Computed values

1. GaAl4Sb5 (space group I-4): PBEsol lowest optical phonon at the zone centre (negative if imaginary) 71.88 cm⁻¹
2. BaGe2Se5 (space group Fd-3m): r2SCAN+rVV10 net magnetic moment 0.00 μB per atom
3. BiScSe (space group Pnma): r2SCAN volume 31.2 Å³ per atom
4. UAg3S4 (space group P2/c): r2SCAN distance to the next valence band of its spin 0.00 eV
5. NiBiSe, (001) film, about 9 Å thick, with In for the outermost Bi: PBEsol+DMFT largest lasting moment of a d shell in the paramagnet 0.190 μB, largest instantaneous moment of a d shell 1.006 μB, mass enhancement of the quasiparticles 1.333
6. CdPb3Se2STe (space group Cm): PBEsol mean electron effective mass 0.36 electron masses
7. lautite (CuAsS) (space group Pnma): r2SCAN+rVV10 shear modulus 34 GPa, Young's modulus 90 GPa
8. Pu2CeRb2S6 (space group C2/m): r2SCAN+rVV10 net magnetic moment 0.91 μB per atom